MgGeTe2 (space group R-3m, #166), Sm incorporated on the Ge sublattice, in the growth that favours it most | r2SCAN+rVV10 with HSE06 band edges | defect formation enthalpy with the Fermi energy at midgap: 0.10 eV
BeGeN2 (space group Pna21, #33), H interstitial, in the growth that favours it most | r2SCAN with HSE06 band edges | defect formation enthalpy with the Fermi energy at midgap: 2.31 eV